Calculated properties

1. ordered Mg<sub>0.25</sub>Cd<sub>0.25</sub>Zn<sub>0.5</sub>Te (Amm2): r²SCAN hole conductivity effective mass (directional harmonic mean) 0.281 m_0
2. BAl<sub>2</sub>N<sub>2</sub>As (P3m1): r2SCAN-L hole conductivity effective mass (directional harmonic mean) 0.335 m_0